Computed values

With r²SCAN+rVV10, we obtain for AgPuH2Br8 (No. 2) a size of the spin moment per silver atom with spin-orbit interaction included of 0.27 Bohr magnetons, a size of the spin moment per plutonium atom with spin-orbit interaction included of 3.80 Bohr magnetons and a total ms (with SOC) of 2.89 μB per formula unit. With r²SCAN+U, we obtain for Sr2FeAmO6 (Fm-3m) a size of the spin moment per iron atom with spin-orbit interaction included of 3.87 Bohr magnetons, a size of the spin moment per americium atom with spin-orbit interaction included of 3.91 Bohr magnetons and a total ms (with SOC) of 8.84 μB per formula unit. Calculations on KCuPu2Te4 (Cmcm) with r²SCAN+rVV10 yield a size of the spin moment per plutonium atom with spin-orbit interaction included of 4.78 Bohr magnetons. With r²SCAN+U, we obtain for Ba4Mn3ThO12 (No. 166) a size of the spin moment per manganese atom with spin-orbit interaction included of 2.56 Bohr magnetons. With DFT (r2SCAN), we obtain for Co7Pt (No. 225) a size of the spin moment per cobalt atom with spin-orbit interaction included of 2.01 Bohr magnetons, a size of the spin moment per platinum atom with spin-orbit interaction included of 0.34 Bohr magnetons and a total ms (with SOC) of 13.60 μB per formula unit. Calculations on TlCdFeCl5 (No. 15) with r²SCAN+U+rVV10 yield a size of the spin moment per iron atom with spin-orbit interaction included of 3.51 Bohr magnetons. With DFT (r2SCAN), we obtain for TiAuZn (P63/mmc) a size of the spin moment per titanium atom with spin-orbit interaction included of 0.55 Bohr magnetons. With DFT (r2SCAN), we obtain for NiPdIO6 (No. 102) a size of the spin moment per nickel atom with spin-orbit interaction included of 1.51 Bohr magnetons, a size of the spin moment per palladium atom with spin-orbit interaction included of 0.22 Bohr magnetons and a total ms (with SOC) of 1.25 μB per formula unit.